Computed values

## LaAu2Ge2 [I4/mmm]
DFT (PBE) results
cell volume (Z = 2): 214.2 Å³

## LaThN₂Cl [P3m1]
r²SCANh results
cell volume: 104.5 Å³
number of formula units Z: 1

## face-centered cubic Ta
EAM (force field) results
cell volume: 70.97 Å³
number of atoms in the cell: 4
volume per atom: 17.74 Å³

## Fe₂NiSb₂ [P-6m2]
DFT (r2SCAN) results
cell volume (5 atoms): 82.80 Å³

## CaHfS₃ [Cmcm]
r²SCAN+rVV10 results
cell volume: 421.0 Å³
number of atoms in the cell: 20

## Li10AuN3 [Pmmm]
r²SCAN+rVV10 results
cell volume (14 atoms): 171.9 Å³
volume per atom: 12.28 Å³

## Ca4PrO(BO3)3 [Cm]
r²SCANh results
cell volume: 460.1 Å³
number of atoms in the cell: 36

## Au₂HgGeS₄ [Pmn2₁]
DFT (r2SCAN) results
cell volume (Z = 2): 377.5 Å³

## Sr3As2O2Te4 [C2]
r²SCAN+rVV10 results
cell volume: 596.9 Å³
number of atoms in the cell: 22

## Si₃GeO₈ [R-3]
MS2 results
cell volume (hexagonal axes): 275.6 Å³
number of atoms in the cell: 36

## PdPt₂ [P6₃/mmc]
DFT (r2SCAN) results
cell volume (6 atoms): 91.02 Å³

## Mn₈O [Fm-3m]
DFT (LDA) results
remark: doubtful: the cell isn't fully relaxed
cell volume: 349.2 Å³
number of formula units Z: 4

## MgZnGeSiN₄ [P1]
DFT (PBEsol) results
cell volume: 175.8 Å³
number of formula units Z: 2
volume per atom: 10.99 Å³

## Li₂NbTaO₆ [R3]
DFT (PBE) results
cell volume (hexagonal axes): 345.0 Å³
number of formula units Z: 3

## Sr₄Bi₂O [I4/mmm]
hybrid DFT (HSE06) results
cell volume: 442.1 Å³
number of atoms in the cell: 14

## Ag₂PbSnS₄ [C2/m]
PET-OMat-S (machine-learned potential) results
cell volume (16 atoms): 344.3 Å³

## WSn₂ [P6₂22]
PET-MAD-S 1.6 (machine-learned potential) results
cell volume: 172.9 Å³
number of atoms in the cell: 9

## Ag₂NaTa₃O₉ [P-3m1]
r²SCAN+D3(BJ)-ATM results
cell volume: 184.5 Å³
number of atoms in the cell: 15
volume per atom: 12.30 Å³

## BaGeO₂(SO₄) [P-1]
DFT (r2SCAN) results
cell volume: 1048 Å³
number of formula units Z: 8

## Na₂Te [Fm-3m]
PET-MAD-S 1.6 (machine-learned potential) results
cell volume (Z = 4): 383.7 Å³

## K₂Sn₂Se₃ [Pmmn]
rev-vdW-DF2 results
cell volume (Z = 2): 470.7 Å³
volume per atom: 33.62 Å³

## HfZrS₄ [P2/m]
rev-vdW-DF2 results
cell volume: 136.7 Å³
number of formula units Z: 1

## mu-Ta₇Fe₆
DFT (r2SCAN) results
remark: doubtful
cell volume (hexagonal axes): 578.2 Å³
number of atoms in the cell: 39
volume per atom: 14.83 Å³

## Ba₄AsBr₅ [Immm]
PET-OMat-S (machine-learned potential) results
cell volume (20 atoms): 838.8 Å³